DFT results

MgMn5SSe5 (Cm) by SevenNet-0 (machine-learned potential) (remark: not the ground state) => energy of formation -0.50 eV/atom
Cl4Cs6F30OReTa5 (P1) by r²SCAN+rVV10 => energy of formation -3.23 eV/atom
AsCdInS (R3m) by DFT-HSE06 => energy of formation -0.55 eV/atom
A15 RhV3 by OFR2 => energy of formation -0.34 eV/atom